## intermetallic ScZrCoZn in No. 99
PBEsol+DMFT results
Sommerfeld coefficient γ: 14.552 mJ/(mol K²)

## LaCoAs2 in P4/nmm, on the lattice of LaCoSb2
PBEsol+DMFT results
Sommerfeld coefficient γ: 19.072 mJ/(mol K²)

## Zr3Ti3MgSe2 (zirconium titanium magnesium selenide) in No. 189
PBEsol+DMFT results
Sommerfeld coefficient γ: 9.612 mJ/(mol K²)

## HfVW2O10 (hafnium vanadium tungsten oxide) in No. 8
PBEsol+DMFT results
Sommerfeld coefficient γ: 55.80 mJ/(mol K²)

## intermetallic NbRh3 in No. 221, (110) biaxial strain, ε = -1.5%
PBEsol+DMFT results
Sommerfeld coefficient γ: 5.624 mJ/(mol K²)

## intermetallic Ag5CoSn2 in No. 160
PBEsol+DMFT results
Sommerfeld coefficient γ: 20.056 mJ/(mol K²)

## intermetallic W3Cr in No. 223
PBEsol+DMFT results
Sommerfeld coefficient γ: 4.280 mJ/(mol K²)

## Ni3C (nickel carbide) in No. 167
PBEsol+DMFT results
Sommerfeld coefficient γ: 8.244 mJ/(mol K²)

## intermetallic IrNi (100) in No. 141, 3.6 Å slab
PBEsol+DMFT results
Sommerfeld coefficient γ: 17.372 mJ/(mol K²)

## Nb4GePN2 in No. 187
PBEsol+DMFT results
Sommerfeld coefficient γ: 9.592 mJ/(mol K²)

## TiWPtAl3 in Amm2
PBEsol+DMFT results
Sommerfeld coefficient γ: 4.014 mJ/(mol K²)

## TiPd2Zn3 in P4mm, (110) surface, 9.0 Å film
PBEsol+DMFT results
Sommerfeld coefficient γ: 18.174 mJ/(mol K²)

## Ni2SnSb (nickel tin antimonide) in No. 187, (0001) biaxial strain, ε = +1.2%
PBEsol+DMFT results
Sommerfeld coefficient γ: 6.048 mJ/(mol K²)

## Ru3Pt5Al8 in Pm-3m
PBEsol+DMFT results
Sommerfeld coefficient γ: 17.89 mJ/(mol K²)

## intermetallic Ti2IrCo in No. 166
PBEsol+DMFT results
Sommerfeld coefficient γ: 26.220 mJ/(mol K²)

## ZrNb2MoS8 (zirconium niobium molybdenum sulfide) in No. 25
PBEsol+DMFT results
Sommerfeld coefficient γ: 25.07 mJ/(mol K²)

## Ni6InSb (nickel indium antimonide) in No. 123
PBEsol+DMFT results
Sommerfeld coefficient γ: 18.144 mJ/(mol K²)

## intermetallic CoAl4Ni2Cu in No. 99
PBEsol+DMFT results
Sommerfeld coefficient γ: 14.840 mJ/(mol K²)

## Zr3TiIn2C2 in P3m1
PBEsol+DMFT results
Sommerfeld coefficient γ: 5.360 mJ/(mol K²)

## WTa2VC3 (tungsten tantalum vanadium carbide) in No. 160
PBEsol+DMFT results
Sommerfeld coefficient γ: 7.420 mJ/(mol K²)

## HfRuVN3 (hafnium ruthenium vanadium nitride) in No. 44, with the lattice vectors of HfTiVN3
PBEsol+DMFT results
Sommerfeld coefficient γ: 42.570 mJ/(mol K²)

## Ta4CoSi in I422, (100) surface, 9.2 Å film
PBEsol+DMFT results
Sommerfeld coefficient γ: 10.716 mJ/(mol K²)

## ZrTiPbO2 in Cmcm
PBEsol+DMFT results
Sommerfeld coefficient γ: 31.580 mJ/(mol K²)

## CoFe3N4 (cobalt iron nitride) in No. 7
PBEsol+DMFT results
Sommerfeld coefficient γ: 14.336 mJ/(mol K²)

## intermetallic Ir2Rh (001) in No. 71, 4.0 Å slab
PBEsol+DMFT results
Sommerfeld coefficient γ: 21.933 mJ/(mol K²)

## intermetallic W2Co3Cu in No. 166, with the lattice vectors of Nb2Co3Cu
PBEsol+DMFT results
Sommerfeld coefficient γ: 34.914 mJ/(mol K²)

## Al2HfVN4 (aluminum hafnium vanadium nitride) in No. 160, with the lattice vectors of Cr2HfVN4
PBEsol+DMFT results
Sommerfeld coefficient γ: 7.104 mJ/(mol K²)

## Hf3Cr2C4N in No. 160
PBEsol+DMFT results
Sommerfeld coefficient γ: 55.25 mJ/(mol K²)

## cubic perovskite BaMoO3 in No. 221
PBEsol+DMFT results
Sommerfeld coefficient γ: 8.240 mJ/(mol K²)

## VTa3CN3 in P3m1, on the lattice of VW3CN3
PBEsol+DMFT results
Sommerfeld coefficient γ: 7.320 mJ/(mol K²)

## intermetallic Co3Fe in No. 194
PBEsol+DMFT results
Sommerfeld coefficient γ: 53.76 mJ/(mol K²)

## Ru2Pt in Immm
PBEsol+DMFT results
Sommerfeld coefficient γ: 6.702 mJ/(mol K²)